{"compound": "Mn₄PbSe₂Te₃", "space_group": "I-4m2", "method": "DFT (PBEsol)", "volume of the conventional unit cell (20 atoms) [Å³]": 599.2}
{"compound": "aluminum monotelluride", "space_group": "R3m", "method": "rev-vdW-DF2", "volume of the conventional unit cell (hexagonal axes) [Å³]": 375.5, "number of atoms in the cell": 12}
{"compound": "Ruddlesden-Popper ZrBa₂O₄", "method": "DFT (PBEsol)", "volume of the conventional unit cell [Å³]": 232.9, "number of atoms in the cell": 14, "volume per atom [Å³]": 16.64}
{"compound": "indium antimonide", "space_group": "Pa-3", "method": "DFT (PBEsol)", "volume of the conventional unit cell (16 atoms) [Å³]": 499.7, "volume per atom [Å³]": 31.23}
{"compound": "intermetallic VPtNi", "space_group": "Imm2", "method": "PET-OMat-S (machine-learned potential)", "volume of the conventional unit cell (6 atoms) [Å³]": 78.58}
{"compound": "Nb₃O₈ (niobium oxide)", "space_group": "Pmma", "method": "r2SCAN meta-GGA", "volume of the conventional unit cell (44 atoms) [Å³]": 593.1}
{"compound": "intermetallic Sc₄MnZn", "space_group": "P-1", "method": "r2SCAN meta-GGA", "volume of the conventional unit cell (Z = 2) [Å³]": 252.0}
{"compound": "intermetallic CaIrRuSn₂", "space_group": "I-4m2", "method": "HSE06 hybrid DFT", "volume of the conventional unit cell (Z = 2) [Å³]": 216.9, "volume per atom [Å³]": 21.69}
{"compound": "intermetallic Gd₃TiCo", "space_group": "C2/m", "method": "PBE+U", "volume of the conventional unit cell [Å³]": 506.8, "number of formula units Z": 4, "volume per atom [Å³]": 25.34}
{"compound": "intermetallic Rh₂NiAl₃", "space_group": "P2/m", "method": "r2SCAN meta-GGA", "volume of the conventional unit cell [Å³]": 76.95, "number of formula units Z": 1, "volume per atom [Å³]": 12.83}
{"compound": "AlW₄GeC₂", "space_group": "P-6m2", "method": "DFT (PBEsol)", "volume of the conventional unit cell (8 atoms) [Å³]": 105.1}
{"compound": "Ga₆ScAlO₁₂ (gallium scandium aluminum oxide)", "space_group": "R-3", "method": "MACE-MPA-0 (machine-learned potential)", "volume of the conventional unit cell (hexagonal axes, Z = 3) [Å³]": 622.0}
{"compound": "ferroelectric rubidium dihydrogen phosphate", "space_group": "Fdd2", "method": "r2SCAN+rVV10", "volume of the conventional unit cell (64 atoms) [Å³]": 825.6}
{"compound": "ordered Mg₀.₅Zn₀.₅La₂", "space_group": "P4/mmm", "method": "DFT (PBEsol)", "volume of the conventional unit cell (6 atoms) [Å³]": 176.0}
{"compound": "Li2HSbS4", "space_group": "P1", "method": "HSE06 hybrid DFT", "volume of the conventional unit cell [Å³]": 173.5, "number of formula units Z": 1}
{"compound": "Ba2CeMg2Bi4", "space_group": "C2/m", "method": "r2SCAN+rVV10", "volume of the conventional unit cell [Å³]": 623.3, "number of atoms in the cell": 18}
{"compound": "lithium tantalate", "space_group": "P4/mbm", "method": "MACE-MPA-0 (machine-learned potential)", "volume of the conventional unit cell (10 atoms) [Å³]": 116.6}
{"compound": "CuPt-ordered GaInSb₂", "method": "DFT (PBE)", "volume of the conventional unit cell (hexagonal axes) [Å³]": 399.2, "number of formula units Z": 3}
{"compound": "HfGe3O8", "space_group": "Pm", "method": "SevenNet-l3i5 (machine-learned potential)", "volume of the conventional unit cell (12 atoms) [Å³]": 179.8, "volume per atom [Å³]": 14.99}
{"compound": "K₂Li₂TiSe₄ (potassium lithium titanium selenide)", "space_group": "C222", "method": "SevenNet-l3i5+D3(BJ) (machine-learned potential)", "volume of the conventional unit cell [Å³]": 455.8, "number of formula units Z": 2}
{"compound": "NaAgPuBr6", "space_group": "P-31c", "method": "r2SCAN+U", "volume of the conventional unit cell (Z = 2) [Å³]": 561.6}
{"compound": "P₄S₁₄", "space_group": "P1", "method": "r2SCAN+D4", "volume of the conventional unit cell (Z = 1) [Å³]": 500.0}
{"compound": "K2NbVS4", "space_group": "P-6m2", "method": "TM", "volume of the conventional unit cell [Å³]": 152.5, "number of formula units Z": 1, "volume per atom [Å³]": 19.06}
{"compound": "AgCuBr₂ (silver copper bromide)", "space_group": "I-42d", "method": "HSEsol", "volume of the conventional unit cell (Z = 4) [Å³]": 408.2}
{"compound": "NaCu₃F₇ (sodium copper fluoride)", "space_group": "C2/c", "method": "r2SCAN+U", "volume of the conventional unit cell [Å³]": 521.0, "number of formula units Z": 4}
{"compound": "BaTa₆O₁₆ (barium tantalum oxide)", "space_group": "Amm2", "method": "r2SCAN meta-GGA", "volume of the conventional unit cell [Å³]": 604.0, "number of atoms in the cell": 46}
{"compound": "Hg₂CdSSeTe", "space_group": "Imm2", "method": "Stillinger-Weber (force field)", "volume of the conventional unit cell [Å³]": 343.7, "number of formula units Z": 2}
{"compound": "Ti2Co3NiAl6", "space_group": "I4mm", "method": "optB88-vdW", "volume of the conventional unit cell (24 atoms) [Å³]": 314.4}
{"compound": "KBe₂AlF₈ (potassium beryllium aluminum fluoride)", "space_group": "C2/m", "method": "r2SCAN meta-GGA", "volume of the conventional unit cell (24 atoms) [Å³]": 309.4}
{"compound": "YGe₃N₅", "space_group": "P2₁3", "method": "r2SCAN meta-GGA", "volume of the conventional unit cell [Å³]": 445.7, "number of atoms in the cell": 36}
{"compound": "GaSiO₃", "space_group": "P-31m", "method": "MACE-MPA-0+D3(BJ) (machine-learned potential)", "volume of the conventional unit cell [Å³]": 115.8, "number of atoms in the cell": 10}
{"compound": "TaTiSi₄ (tantalum titanium silicide)", "space_group": "Amm2", "method": "DFT (PBEsol)", "volume of the conventional unit cell (Z = 2) [Å³]": 171.8, "volume per atom [Å³]": 14.32}